First-principles data

compound, symmetry, theory, result
Rb2ZnCl4, Pnma, r²SCAN+rVV10, average Bader volume of Rb 28.2 Å³; average Bader volume of Zn 12.2 Å³; average Bader volume of Cl 34.0 Å³
SrAuGa3, I4mm, r2SCAN, average Bader volume of Sr 18.9 Å³; average Bader volume of Au 27.8 Å³; average Bader volume of Ga 19.6 Å³
Cd2(SO4)(OH)2, P21/c, r2SCAN, average Bader volume of Cd 15.2 Å³; average Bader volume of H 2.2 Å³; average Bader volume of S 3.5 Å³; average Bader volume of O 15.3 Å³
Ca2PdGe3, Fmmm, r2SCAN, average Bader volume of Ca 14.3 Å³; average Bader volume of Pd 26.3 Å³; average Bader volume of Ge 25.7 Å³
BaCaCdP2, Cmc21, r²SCAN+rVV10, average Bader volume of Ba 28.4 Å³; average Bader volume of Ca 13.9 Å³; average Bader volume of Cd 21.5 Å³; average Bader volume of P 33.7 Å³
Zr3Ni3Zn, Cmcm, r2SCAN, average Bader volume of Zr 15.1 Å³; average Bader volume of Ni 17.4 Å³; average Bader volume of Zn 15.3 Å³
LiMnP, P4/nmm, r2SCAN, average Bader volume of Li 3.9 Å³; average Bader volume of Mn 12.6 Å³; average Bader volume of P 30.9 Å³
C15H21BrO2, P2_1, r²SCAN+rVV10, average Bader volume of C 8.7 Å³; average Bader volume of H 5.9 Å³; average Bader volume of O 15.9 Å³; average Bader volume of Br 37.6 Å³
YMgCu4, F-43m, r2SCAN, average Bader volume of Y 15.4 Å³; average Bader volume of Mg 6.5 Å³; average Bader volume of Cu 17.6 Å³
Mg2Al3, R-3m, r2SCAN, average Bader volume of Mg 10.1 Å³; average Bader volume of Al 23.0 Å³
RaLuCuSe3, Cmcm, r²SCAN+rVV10, average Bader volume of Ra 29.8 Å³; average Bader volume of Lu 14.3 Å³; average Bader volume of Cu 14.3 Å³; average Bader volume of Se 31.7 Å³
Li5Sr2Ag5, Pmmm, r2SCAN, average Bader volume of Li 4.0 Å³; average Bader volume of Sr 22.9 Å³; average Bader volume of Ag 38.6 Å³
CaAgAl3, I4mm, r2SCAN, average Bader volume of Ca 14.6 Å³; average Bader volume of Ag 31.6 Å³; average Bader volume of Al 18.7 Å³
SrNiAgGe2, I-4m2, r2SCAN, average Bader volume of Sr 18.2 Å³; average Bader volume of Ni 16.4 Å³; average Bader volume of Ag 20.0 Å³; average Bader volume of Ge 21.4 Å³
Co20Al3B6, Fm-3m, r2SCAN, average Bader volume of Co 11.0 Å³; average Bader volume of Al 5.3 Å³; average Bader volume of B 7.4 Å³
Co25Ni4, I-43m, r2SCAN, average Bader volume of Co 10.8 Å³; average Bader volume of Ni 11.3 Å³